First-principles data

compound  symmetry  functional  lightness (L*)  CIELAB a*  CIE b*  C* (CIELAB color)
ZrAg2Zn3  P4/mmm  DFT (r2SCAN)  81  6  16  17
La2RuIrP2O2  P-4m2  DFT (r2SCAN)  69  -2  6  6
orthorhombic Au3 Rh1 Zn7  Cmcm, no. 63  DFT (r2SCAN)  85  1  3  3
BaAu2SnSb  I-4m2  r²SCAN+rVV10  77  9  11  14
monoclinic Ca2 Mg1 S4 Y1  P2/m, no. 10  DFT (r2SCAN)  31  -3  -12  13
monoclinic Ca2 Hf1 N4 Nb1  P2/m, no. 10  DFT (r2SCAN)  52  -4  -16  17
tetragonal Ge4 Ir3 Mg1 Y2  P-4m2, no. 115  DFT (r2SCAN)  73  6  6  9
orthorhombic Al1 Ni5 Y12  Immm, no. 71  DFT (r2SCAN)  78  0.00  2  2
monoclinic Ga1 La1 Ru1  C2/m, no. 12  DFT (r2SCAN)  76  -2  3  3
Ca2PdCu3Sb4  P-4m2  DFT (r2SCAN)  70  -3  -7  7
Nb4C3  R3m  DFT (r2SCAN)  78  1  5  5
tetragonal Pd4 Ta1 Zn5  P4/mmm, no. 123  DFT (r2SCAN)  82  -1  9  9
NdNi4B  P6/mmm  DFT (r2SCAN)  82  1  5  5
orthorhombic Ga2 La2 Rh3  Cmcm, no. 63  DFT (r2SCAN)  79  2  2  3
Y3Mg3ZnGa2  P-62m  DFT (r2SCAN)  84  -7  5  9
Ni7Ge4  Imm2  DFT (r2SCAN)  75  1  10  10